Computed values

* Ba3La2Sc5O13 in P4/mmm: r²SCAN density 5.47 g/cm³, energy above competing phases 9 meV/atom, cohesive energy 6.65 eV/atom, states at Fermi level 0.07 per eV per atom
* NZr$_6$ in P-31m: r²SCAN density 6.43 g/cm³, energy above competing phases 19 meV/atom, cohesive energy 6.13 eV/atom, states at Fermi level 0.84 per eV per atom
* FeLu$_2$MnO$_6$ in P2$_1$/c: r²SCAN density 8.49 g/cm³, cohesive energy 6.24 eV/atom
* MgN$_2$Zr in I4$_1$/amd: r²SCAN density 5.21 g/cm³, energy above competing phases -112 meV/atom, cohesive energy 5.85 eV/atom
* Mn$_2$Si$_2$Y in I4/mmm: r²SCAN density 5.36 g/cm³, energy above competing phases -49 meV/atom, cohesive energy 4.61 eV/atom, states at Fermi level 0.38 per eV per atom; vs lab value: density 5.18 g/cm³ (ThCr2Si2 type, powder, 293 K, from lattice constants, neutron diffraction)
* InO$_6$Y$_3$ in R-3: r²SCAN density 5.48 g/cm³, energy above competing phases 9 meV/atom, cohesive energy 6.54 eV/atom
* Mg$_2$O$_5$Sc$_2$ in P-3: r²SCAN density 3.72 g/cm³, energy above competing phases 67 meV/atom, cohesive energy 6.25 eV/atom
* defect chalcopyrite CdIn$_2$Te$_4$ in I-4: r2SCAN+rVV10 density 5.71 g/cm³, energy above competing phases -18 meV/atom, cohesive energy 2.83 eV/atom; vs lab value: density 5.9 g/cm³ (defect chalcopyrite)
* Ba$_3$Li$_2$Pb$_5$ in Immm: r²SCAN density 7.08 g/cm³, energy above competing phases 85 meV/atom, cohesive energy 2.88 eV/atom, states at Fermi level 0.21 per eV per atom
* Fe$_2$GaGe$_2$SiY$_2$ in Amm2: r²SCAN density 6.24 g/cm³, energy above competing phases 27 meV/atom, cohesive energy 4.69 eV/atom, states at Fermi level 0.30 per eV per atom
* GeNb$_2$Se$_2$Te$_2$ in P2$_1$/c: r2SCAN+rVV10 density 6.33 g/cm³, energy above competing phases 23 meV/atom, cohesive energy 4.66 eV/atom
* BeCd$_4$Te$_5$ in I-4: r2SCAN+rVV10 density 5.75 g/cm³, energy above competing phases 11 meV/atom, cohesive energy 2.67 eV/atom
* C$_2$FIn$_3$ in P3: r²SCAN density 5.60 g/cm³, cohesive energy 4.47 eV/atom, states at Fermi level 0.25 per eV per atom
* ordered NiSe$_{0.25}$S$_{0.75}$ in P-6m2: r²SCAN density 5.84 g/cm³, energy above competing phases 11 meV/atom, cohesive energy 4.19 eV/atom
* Al3SbTe3 in Cm: r2SCAN+rVV10 density 4.52 g/cm³, energy above competing phases 31 meV/atom, cohesive energy 3.48 eV/atom
* a-Si$_{27.9}$Sc$_{3.8}$Y$_{2.8}$O$_{65.6}$: a learned potential density 2.516 g/cm³, number density 67.412 atoms/nm³, mean coordination of the cations 4.298
* Ag$_3$BiS$_2$Se$_2$ in C2: r2SCAN+rVV10 density 6.28 g/cm³, energy above competing phases 147 meV/atom, cohesive energy 3.01 eV/atom
* DyLaO$_3$ in Pnma: r²SCAN density 7.60 g/cm³, energy above competing phases 18 meV/atom
* PdSSc$_2$ in Cmcm: r2SCAN+rVV10 density 5.21 g/cm³, energy above competing phases 40 meV/atom, cohesive energy 5.48 eV/atom, states at Fermi level 0.48 per eV per atom
* ordered BiSb$_{1.5}$P$_{1.5}$ in P-1: r2SCAN+rVV10 density 6.35 g/cm³, energy above competing phases 42 meV/atom, cohesive energy 2.98 eV/atom, states at Fermi level 0.08 per eV per atom
* Ag$_2$BeSe$_4$Sn in I-42m: r2SCAN+rVV10 density 5.68 g/cm³, energy above competing phases 54 meV/atom, cohesive energy 3.46 eV/atom
* Zr2Zn3Al in Pmm2: r²SCAN density 6.52 g/cm³, energy above competing phases 12 meV/atom, cohesive energy 3.67 eV/atom, states at Fermi level 0.46 per eV per atom
* HgInSbSe in R3m: r²SCAN density 6.555 g/cm³, mean distance to the nearest neighbour 2.686 Å, lattice constant a 4.549 Å, lattice constant c 21.89 Å, mean distance from the Sb site to its 4 nearest neighbours 2.781 Å
* Zr4Mo3Re3Tc2 in P4/mmm: r²SCAN density 11.51 g/cm³, energy above competing phases 92 meV/atom, cohesive energy 6.41 eV/atom, states at Fermi level 0.70 per eV per atom
* amorphous silicon-phosphorus-tellurium-sulfur (5 at.% Si, 15 at.% P, 50 at.% Te and 30 at.% S): r2SCAN+rVV10 (remark: a learned potential made the glass; the alloy has partly unmixed) density 4.23 g/cm³
* Cu3SiTe in P213: r2SCAN+rVV10 density 6.65 g/cm³, energy above competing phases 207 meV/atom, cohesive energy 3.83 eV/atom, states at Fermi level 0.36 per eV per atom
* MgMnO$_6$Ta in P4$_2$nm: r2SCAN+U density 6.19 g/cm³
* Fe3VO7 in R3m: r2SCAN+U density 4.03 g/cm³
* Ti4CdB6 in P-6m2: r²SCAN density 5.32 g/cm³, energy above competing phases 21 meV/atom, cohesive energy 6.09 eV/atom, states at Fermi level 0.17 per eV per atom
* Ga$_2$WZn in I-4m2: PBEsol density 11.15 g/cm³, mean distance to the nearest neighbour 2.599 Å, lattice constant a 3.676 Å, lattice constant c 8.568 Å, mean distance from the Ga site to its 12 nearest neighbours 2.748 Å
* Mn$_2$O$_6$Ti in P-31m: r²SCAN density 4.10 g/cm³, cohesive energy 5.45 eV/atom
* lacunar spinel AlMo$_4$S$_8$ in F-43m: r²SCAN density 4.73 g/cm³, energy above competing phases -26 meV/atom, cohesive energy 4.83 eV/atom